First-principles data

According to PBE, In2CS (No. 156) has a conventional cell volume (Z = 1) of 85.60 Å³.
According to r²SCAN, SrYMgCoO6 (Pc) has a conventional cell volume of 221.4 Å³, a number of formula units Z of 2 and a volume per atom of 11.07 Å³.
According to PBE+U, PbZnS2 (P3m1) has a conventional cell volume (Z = 1) of 105.6 Å³.
According to r2SCAN+rVV10, ZrMnGe (No. 62) has a conventional cell volume (Z = 4) of 202.7 Å³.
According to r²SCAN, Rh2NiZn3 (P-3m1) has a conventional cell volume (12 atoms) of 153.3 Å³.
At the r2SCAN+rVV10 level, ZrTe (P-6m2) shows a conventional cell volume of 47.96 Å³ and a number of atoms in the cell of 2.
According to LAK, VCo3 (No. 194) has a conventional cell volume (24 atoms) of 294.2 Å³.
According to MACE-MPA-0 (machine-learned potential), gamma-MoNi3 has a conventional cell volume (8 atoms) of 95.82 Å³.